Calculated properties

Within r²SCAN+rVV10, potassium copper telluride (KCuTe) in P-6m2 is found to have an electron density of states mass of 0.22 m_e, an effective density of conduction states at 300 K of 2.7e+18 per cm³, a distance to the next conduction band of 1.29 eV, a hole mass of 0.41 m_e, a hole density of states mass of 1.1 m_e and an effective density of valence states at 300 K of 3.1e+19 per cm³. Within r²SCAN+U, CaFe3O(PO4)3 in P21/m is found to have an electron density of states mass of 5.3 m_e, an effective density of conduction states at 300 K of 3.1e+20 per cm³, a distance to the next conduction band of its spin of 0.03 eV, a distance to the conduction bottom of the other spin of 0.66 eV, a hole mass of 3.5 m_e and a hole density of states mass of 6.4 m_e. Mn3PS8 in R-3m was studied in r²SCAN+rVV10, where its electron density of states mass equals 4.0 m_e, its effective density of conduction states at 300 K equals 2e+20 per cm³, its distance to the next conduction band of its spin equals 0.00 eV, its hole mass equals 1.4 m_e, its hole density of states mass equals 7.0 m_e and its effective density of valence states at 300 K equals 4.6e+20 per cm³. KSbO3-type potassium bismuthate was studied in DFT-r2SCAN, where its electron density of states mass equals 0.41 m_e, its effective density of conduction states at 300 K equals 6.5e+18 per cm³, its distance to the next conduction band equals 1.14 eV, its hole mass equals 7.7 m_e, its hole density of states mass equals 4.6 m_e and its effective density of valence states at 300 K equals 2.5e+20 per cm³.